| Crystal | Symmetry | Method | Result |
|---|---|---|---|
| monoclinic LiPbYS3 | C2/m, #12 | r2SCAN | volume of the conventional unit cell 540.0 Å³; number of atoms in the cell 24 |
| monoclinic Na2In2SiS6 | Cc, #9 | revPBE+D3 | volume of the conventional unit cell (Z = 4) 1042 Å³ |
| orthorhombic TiRu6Si5 | Cmmm, #65 | r2SCAN | volume of the conventional unit cell 303.1 Å³; number of atoms in the cell 24 |
| tetragonal RbAg2EuTe4 | P4mm, #99 | r2SCAN+rVV10 | volume of the conventional unit cell 238.6 Å³; number of atoms in the cell 8 |
| Sr2PAt | R-3m | PBEsol | volume of the conventional unit cell (hexagonal axes, 12 atoms) 415.0 Å³; volume per atom 34.58 Å³ |
| KLiCN2 | P2/c | r2SCAN | volume of the conventional unit cell (Z = 2) 137.2 Å³; volume per atom 13.72 Å³ |
| famatinite Cu3SbS4 | I-42m | PET-OMAD-S (machine-learned potential) | volume of the conventional unit cell 303.1 Å³; number of atoms in the cell 16 |
| tetragonal Ba2LiAg3Sn4 | P-4m2, #115 | PET-OMat-S (machine-learned potential) | volume of the conventional unit cell (Z = 1) 275.9 Å³ |
| Ba3Fe2WO9 | P63mc | r2SCAN+U | volume of the conventional unit cell 409.5 Å³; number of atoms in the cell 30 |
| monoclinic Ba2CoO4 | P21/c, #14 | r2SCAN+U | volume of the conventional unit cell (28 atoms) 475.2 Å³ |
| monoclinic BiSbCl | C2/m, #12 | r2SCAN+rVV10 | volume of the conventional unit cell 358.8 Å³; number of atoms in the cell 12 |
| monoclinic TaNbP2 | C2/m, #12 | PBE | volume of the conventional unit cell (16 atoms) 265.7 Å³ |
| CaMgSiO4 olivine | - | r2SCAN0 | volume of the conventional unit cell 335.2 Å³; number of atoms in the cell 28; volume per atom 11.97 Å³ |
| orthorhombic AgCdIn | Fmmm, #69 | LDA | volume of the conventional unit cell (Z = 8) 486.8 Å³; volume per atom 20.28 Å³ |
| hexagonal MgPd2Sn | P63/mmc, #194 | r2SCAN | volume of the conventional unit cell 145.5 Å³; number of atoms in the cell 8 |
| trigonal SrCoO6Cl | P312, #149 | PBEsol+U | volume of the conventional unit cell (9 atoms) 105.5 Å³ |